First-principles data

DFT-r2SCAN run on HfZrO4 (Pc), La on Hf's site next to Ta on Hf's site, an ordered alloy (remark: some electrons of La_Hf–Ta_Hf(-5) may be the host's own; La_Hf–Ta_Hf(-5) may not be converged; some electrons of Ta_Hf(-4) may be the host's own) finished: binding energy (positive if they attract) (La_Hf(-1) + Ta_Hf(-4) → La_Hf–Ta_Hf(-5)) = 0.02 eV
DFT-HSE06 run on corundum (Al2O3), C–Ga complex (C_Al–Ga_Al) (remark: C_Al–Ga_Al(-1) has rearranged away from the named sites) finished: binding energy (positive if they attract) (C_Al(-1) + Ga_Al(0) → C_Al–Ga_Al(-1)) = 0.41 eV
DFT-HSE06 run on tetragonal GeO2, F–vacancy complex (F_O–v_Ge) (remark: the host may rearrange around F_O–v_Ge(0); F_O–v_Ge can rearrange into a lower defect; the host may rearrange around v_Ge(-1); v_Ge can rearrange into a lower defect) finished: binding energy (positive if they attract) (F_O(+1) + v_Ge(-1) → F_O–v_Ge(0)) = 1.83 eV
DFT-r2SCAN run on Si, P–H complex (P_Si–H_i) finished: binding energy (positive if they attract) (P_Si(+1) + H_i(+1) → P_Si–H_i(+2)) = -0.35 eV, binding energy (positive if they attract) (P_Si(+1) + H_i(-1) → P_Si–H_i(0)) = 0.90 eV